Simulation summary

Formula, Symmetry, Theory, Splitting of the top two valence bands [eV]
Pb(BF4)Br, C2/m, r2SCAN+rVV10, 0.31
C10H11N3O, Cc, r2SCAN+rVV10, 0.05
In1 O6 Y3, Cmc2_1, DFT (r2SCAN), 0.00
Cl5 Hg7 In1 S6, P-1, r2SCAN+rVV10, 0.06
ordered Hg0.25Zn0.75Se, Pmn2_1, r2SCAN+rVV10, 0.00
Na2Al(OH)4Cl, P4/nmm, DFT (r2SCAN), 0.21
C12H28O4P2Se4, P-1, r2SCAN+rVV10, 0.21
Cl6 Rb2 Tl1 Y1, P2_1/c, r2SCAN+rVV10, 0.00
RhPTe, P21/c, DFT (r2SCAN), 0.69
Ag1 F6 Mg1 Sc1, P-31c, DFT (r2SCAN), 0.00
K6H2ClF3, C2/m, DFT (r2SCAN), 0.01
C11H18N2O2, P-1, r2SCAN+rVV10, 0.12
B1 Cs1 Se3, Cc, r2SCAN+rVV10, 0.08
K3 Se8 Sm3 Th1, R-3m, r2SCAN+rVV10, 0.00
K3Tm2BiTe6, C2/m, r2SCAN+rVV10, 0.00
Ca2 Li2 S6 U1, C2/m, DFT (r2SCAN), 0.33
Ag3B5O9, P212121, DFT (r2SCAN), 0.00
C15H23NO, C2, r2SCAN+rVV10, 0.02
Ca2 Po3 Sr1, Immm, r2SCAN+rVV10, 0.00
RbAsH2, Pmmn, DFT (r2SCAN), 0.37
Al1 C4 Li1 N8 Sr2, C2/c, DFT (r2SCAN), 0.00
K2 Pb2 S3, I2_13, r2SCAN+rVV10, 0.19
Ni3 P2 Se8, P-3m1, r2SCAN+rVV10, 0.00
(NH4)4(HTeOF3)(HTeSO5F3)(SO4), P1, r2SCAN+rVV10, 0.01